crystal	symmetry	system	method	result
Ca2LaAu	Cmcm	-	r2SCAN	mean-field critical temperature 9.8 K; Curie-Weiss temperature θ_CW 9.7 K
chalcopyrite CuAlSe2	-	Cu 2p photoelectron line, reference: copper, in space group 225	r2SCAN	E_B referred to the valence-band maximum (VBM) 932.28 eV; core-level ΔE_b -0.42 eV; initial-state contribution to the core-level shift -1.70 eV; final-state contribution to the core-level shift 1.28 eV